First-principles data

1. manganese dinitrate [Pa-3]: r2SCAN+U average Mn Bader charge 1.64 e, average N Bader charge 0.92 e, average O Bader charge -0.58 e